Calculated properties

Task: estimate the PET-MAD-S 1.6 (machine-learned potential) result for Li4AgCuAs2 (R3m).
Answer: cell volume V (hexagonal axes, Z = 3) 343.2 Å³ and volume per atom 14.30 Å³

Task: estimate the r2SCAN+U+rVV10 result for tetragonal GeW2O7 (P4/nmm).
Answer: cell volume V (20 atoms) 332.0 Å³

Q: What does DFT-PBEsol give for monoclinic Cs2AcLaS4 (P2/m)?
A: The cell volume V is 261.3 Å³ and the number of atoms in the cell is 8.

Task: estimate the DFT-PBEsol result for NiPd2Co (I4/mmm).
Answer: cell volume V (8 atoms) 101.0 Å³ and volume per atom 12.63 Å³

Q: What does DFT (LDA) give for tetragonal LuTaCN (P4/nmm)?
A: The cell volume V (Z = 4) is 184.8 Å³ and the volume per atom is 11.55 Å³.

Q: What does PET-OMat-S+D3(BJ) (machine-learned potential) give for hexagonal delafossite YCuO2?
A: The cell volume V (Z = 2) is 121.8 Å³.

Q: What does PET-OMAD-S (machine-learned potential) give for tetragonal bismuth oxyselenide (Bi2O2Se) (I4/mmm)?
A: The cell volume V is 181.8 Å³ and the number of atoms in the cell is 10.

Task: estimate the r2SCAN+rVV10 result for orthorhombic Pb3Bi2S6 (Cmcm).
Answer: cell volume V (Z = 4) 1133 Å³